LaV2O6(IO3) (No. 57), F replacing O (F_O), Wyckoff position 4d (0.48, 1.0, 0.25) | r²SCAN with HSE06 band edges | free-to-bound emission linewidth at 300 K (hole capture in charge state 0): 0.74 eV
cassiterite (stannic oxide), Gd replacing Sn (GdSn) | r²SCAN with HSE06 band edges (remark: further charges may be stable) | emission FWHM at 300 K for electron capture in charge state 0: 0.63 eV
GeAs2O4 (No. 14), Ga replacing Ge (GaGe) | r²SCAN with HSE06 band edges | emission FWHM at 300 K for electron capture in charge state 0: 0.69 eV
Mg2ZnN2 (I4/mmm), Cr on Mg's site | r²SCAN with HSE06 band edges (remark: further charges may be stable) | emission FWHM at 300 K for electron capture in charge state +3: 0.37 eV